{"formula": "CuTa4W5", "sg": "P4/mmm", "xc": "PET-OMAD-S (machine-learned potential)", "stiffness matrix element C44 [GPa]": 71.28, "Poisson's ratio from the Hill-averaged bulk and shear moduli": 0.372, "longitudinal sound velocity v_l (polycrystalline) [km s⁻¹]": 4.248, "v_t (polycrystal) [km s⁻¹]": 1.917, "elastic Debye temperature θ_D [K]": 255.6}